MgS3Zn2 (No. 160), at the lattice parameters of CdZn2S3 by r²SCAN50 => calculated band gap 6.2 eV
Al3Ge2Mg3Pt (No. 189) by r²SCAN => electrons per atom (filled shells, Ge 4p) 3.7, band centre from the Fermi level (filled shells, Ge 4p) -2.93 eV